Simulation summary

Formula; Symmetry; Method; OH adsorption energy (RPBE) [eV]; RPBE-calculated chlorine adsorption energy ΔE_Cl* [eV]; RPBE adsorption energy difference ΔE_Cl − ΔE_OH [eV]
(0001) rhombohedral Mg2VB5 surface; R-3m, rhombohedral; RPBE; -1.57; -1.61; -0.04